Task: estimate the r2SCAN+rVV10 with HSE06 band edges result for rhombohedral BaTiO3(11-20) on top of rhombohedral BaGeF6(01-12).
Answer: barrier height for holes going from BaTiO3 to BaGeF6 3.60 eV and barrier height for electrons going from BaGeF6 to BaTiO3 -1.29 eV

Task: estimate the r2SCAN+rVV10 result for a-In17Se83 (remark: a learned potential made the glass).
Answer: harmonic phonon specific heat at 500 K 0.289 J g⁻¹ K⁻¹ and harmonic phonon specific heat at 600 K 0.290 J g⁻¹ K⁻¹

Task: estimate the PBEsol+SOC result for trigonal SnGeS3 in P-31m, trigonal.
Answer: electronic density of states near the Fermi level (within about 0.2 eV) 0.459 states/eV per atom

Q: What does r2SCAN+rVV10 give for Cs2CdNp3S8 in Cm?
A: The Vzz(Cd) is -6.69 ×10²¹ V/m² and the EFG asymmetry parameter η at the Cd site is 0.94.